[hybrid DFT (HSE06)] Ir4Sb3AsSe4 in R3: theoretical band gap = 1.63 eV
[hybrid DFT (HSE06)] AgPdSn in Amm2, on the lattice of AgInSn: theoretical band gap = 0.00 eV